Computed values

| Formula | Symmetry | Case | Method | Volume per atom [Å³/atom] |
|---|---|---|---|---|
| MnFe₂Co₃ | #123 | (110) plane strained biaxially by -2.4% | DFT (r2SCAN) | 11 |